sulvanite Cu3VS4 [P-43m], at 300 K / DFT-r2SCAN / percentage ratio of third-order to harmonic forces under classical thermal sampling 18 / four-phonon share of heat-carrying phonon scattering in per cent 12 / percent of lattice heat conduction due to interband phonon tunneling 1
Sr2BiRuO6 [P21/c], at 300 K / DFT-r2SCAN / percentage ratio of third-order to harmonic forces under classical thermal sampling 18 / four-phonon share of heat-carrying phonon scattering in per cent 18 / percent of lattice heat conduction due to interband phonon tunneling 42
Ti2GeSi3 [C2221], at 300 K / DFT-r2SCAN / percentage ratio of third-order to harmonic forces under classical thermal sampling 15 / four-phonon share of heat-carrying phonon scattering in per cent 4 / percent of lattice heat conduction due to interband phonon tunneling 2
NiMgO$_2$ [R$\bar{3}$m], 300 K / r²SCAN+U / percentage ratio of third-order to harmonic forces under classical thermal sampling 16 / four-phonon share of heat-carrying phonon scattering in per cent 6 / percent of lattice heat conduction due to interband phonon tunneling 1
orthorhombic antiperovskite Sr$_3$SiO, 300 K / r²SCAN+rVV10 / percentage ratio of third-order to harmonic forces under classical thermal sampling 16 / four-phonon share of heat-carrying phonon scattering in per cent 14 / percent of lattice heat conduction due to interband phonon tunneling 12
α-AlF3 [R-3c], at 300 K / DFT-r2SCAN / percentage ratio of third-order to harmonic forces under classical thermal sampling 14 / four-phonon share of heat-carrying phonon scattering in per cent 7 / percent of lattice heat conduction due to interband phonon tunneling 3
CoGeRuO$_6$ [P$\bar{3}$1c], 300 K / r²SCAN+U / percentage ratio of third-order to harmonic forces under classical thermal sampling 15 / four-phonon share of heat-carrying phonon scattering in per cent 3 / percent of lattice heat conduction due to interband phonon tunneling 4
K2ThTeO6 [Fm-3m], at 300 K / DFT-r2SCAN / percentage ratio of third-order to harmonic forces under classical thermal sampling 14 / four-phonon share of heat-carrying phonon scattering in per cent 22 / percent of lattice heat conduction due to interband phonon tunneling 6